Calculated properties

YScPtCu (Amm2) by r2SCAN meta-GGA => average Bader volume per Y atom 15.8 Å³, average Bader volume per Sc atom 12.1 Å³, average Bader volume per Pt atom 29.8 Å³, average Bader volume per Cu atom 22.5 Å³
Li2CaSiSe4 (I-42m, #121) by r2SCAN meta-GGA => K0 39 GPa
Y2NiPdO6 (P21/c, #14), at 600 K by r²SCAN+U => frequency below which phonons contribute 50% of κL in 100 nm grains 80 cm⁻¹, frequency below which phonons contribute 90% of κL in 100 nm grains 262 cm⁻¹
Co2FeAl(111)/CdBr2(0001) [4H polytype] by r²SCAN+rVV10 => shortest distance across the interface 2.46 Å, dipole-induced potential shift at the interface 0.0168 eV
(110) AgIn2SbTe2 surface (Cmc21, #36), 13.7 Å film by DFT-LDA => conduction band minimum below the vacuum level 4.4 eV
LaTaN2O (Fmmm), +3% uniaxial strain along [100], other dimensions held by r2SCAN meta-GGA => electron effective mass m* 0.38 m0
C5H3CoN8NaO2 (C2/c, #15) by r²SCAN+rVV10 => principal EFG component Vzz at the Na site -0.70 ×10²¹ V/m², EFG asymmetry parameter η at the Na site 0.59, absolute value of eQV_zz/h at the sodium nucleus 1.76 MHz, highest zero-field quadrupole resonance frequency of the Na nuclei 0.929 MHz, principal EFG component Vzz at the Co site -10.2 ×10²¹ V/m², EFG asymmetry parameter η at the Co site 0.30
La3Ir2Pd2Si4 (Immm) by r2SCAN meta-GGA => optical reflectivity R at 450 nm 41 %, optical reflectivity R at 550 nm 38 %, optical reflectivity R at 633 nm 46 %, optical reflectivity R at 650 nm 47 %
chalcopyrite AgGaSe2, substitutional iridium impurity at the silver site, 1 in 8 by HSE06 hybrid DFT (remark: doubtful) => net spin magnetisation per cell 2 Bohr magnetons, largest atomic spin magnetic moment 1.277 Bohr magnetons
ZrPd4Zn3 (R-3m, #166) by r2SCAN meta-GGA => second-order elastic constant C11 220 GPa, second-order elastic constant C12 130 GPa, second-order elastic constant C13 111 GPa, second-order elastic constant C33 246 GPa, second-order elastic constant C44 18.1 GPa, second-order elastic constant C14 -25.5 GPa
Mg(10-10)/Cu(100), lattice match 3 by r²SCAN+rVV10 => W_sep 2.40 J/m2, shortest distance across the interface 2.50 Å, Φ(Mg) − Φ(Cu) -0.949 eV
MgSn4As5 (P3m1) by r²SCAN+rVV10 => average Bader volume per Mg atom 6.8 Å³, average Bader volume per Sn atom 29.8 Å³, average Bader volume per As atom 35.7 Å³
Au2AgGe (Fm-3m, #225) by r2SCAN meta-GGA => Drude plasma frequency 6.04 eV, r.m.s. Fermi speed 12.1 ×10⁵ m/s, ρλ 16.4 ×10⁻¹⁶ Ω m²
BaSiP2O8 (C2/m, #12) by DFT (PBEsol) => electron effective mass m* 0.50 m0
P63/mmc MnAs(10-10) on Pm-3m ScPt3(100) by r²SCAN+rVV10 => W_sep 2.74 J/m2, shortest distance across the interface 2.40 Å, Φ(MnAs) − Φ(ScPt3) -0.361 eV
ThVO4Cl (C2/m, #12) by r²SCAN+rVV10 => shear modulus G 22 GPa, E-modulus 62 GPa
Sr3Ag4In4 (Immm, #71) by r2SCAN meta-GGA => K0 48 GPa
half-Heusler DyNiSb by HSE06 hybrid DFT => intrinsic S at T = 300 K (DOS scattering model) 658 μV K⁻¹, intrinsic S at T = 600 K (DOS scattering model) 336 μV K⁻¹, intrinsic S at T = 900 K (DOS scattering model) 223 μV K⁻¹
LuBiO3 (R3c) by r2SCAN meta-GGA => Ps 111 μC/cm², upper bound on the polarization switching barrier 124 meV/atom, polar well depth ΔE per atom (upper bound) 124 meV/atom, upper bound on the ideal switching field 17.2 MV/cm, E_nonpolar − E_polar 124 meV/atom
Sc6Pd5Si (Cmmm, #65) by r2SCAN meta-GGA => bulk resistivity times mean free path along the axis where the product is largest 16.1 ×10⁻¹⁶ Ω m²
MoCo3Si2 (P4/mmm) by DFT (PBEsol) => density of electronic states g(E) within roughly 0.2 eV on either side of the Fermi level 0.746 states/eV per atom, spin polarization near the Fermi level 2.20 %, isotropic shear modulus μ (Hill approximation) 112.8 GPa, Hill-averaged Young's modulus 295.4 GPa, elastic stiffness c11 373.9 GPa, elastic stiffness c12 179.4 GPa
FeSO3 (R-3, #148) by r²SCAN+U => total magnetic moment per atom 0.0 μB per atom
InAuAs2 (C2/m, #12), neutral missing gold atom, 36-atom cell by HSE06 hybrid DFT => density of electronic states g(E) within roughly 0.4 eV on either side of the Fermi level 0.232 states/eV per atom
ordered InAs0.25P0.75 (Pmn21, #31) by Boltzmann equation in r²SCAN+rVV10 => fraction of the phonon thermal conductivity carried by interband tunneling at 300 K (r2SCAN BTE) 0.30 %, lattice thermal conductivity anisotropy ratio κ_max/κ_min at 300 K (BTE, r2SCAN) 1.11, 300 K lattice thermal conductivity (LTC) in the lowest-κ direction from r2SCAN Boltzmann transport calculations 34.71 W m⁻¹ K⁻¹, mean relative phonon linewidth at 300 K (BTE, r2SCAN) 0.61 %, direction-averaged lattice thermal conductivity κL at 300 K from dispersion-corrected r2SCAN 36.8 W m⁻¹ K⁻¹